r²SCAN run on LiCuIn4 (I422), (332) surface finished: work function = 3.54 eV
r²SCAN run on AuTaS2 (P63/mmc, no. 194) finished: states at the Fermi level = 0.090 per eV per atom
r2SCAN+SOC run on Mg3Zn3S4Te2 (P3m1, no. 156) finished: energy of formation = -1.02 eV per atom
r²SCAN run on PrMnSi2 (Cmcm, no. 63) finished: bulk modulus = 84 GPa
HSE run on ZnTe (P63mc), at 2 GPa finished: lowest optical phonon at the zone centre (negative if imaginary) = 26.19 cm⁻¹
r2SCAN+rVV10 run on film of Mg(0001) on YOF(0001) finished: spacing = 2.17 Å
r2SCAN with spin–orbit coupling run on HfZrCo2 (P4/mmm) finished: orbital moments (spins along c, Zr) = -0.006 μB, orbital moments (spins along c, Co) = 0.058 μB
r2SCAN+rVV10 run on BaSe3(100) covered by Au(111) finished: shortest distance across = 2.62 Å, interface dipole = 0.467 eV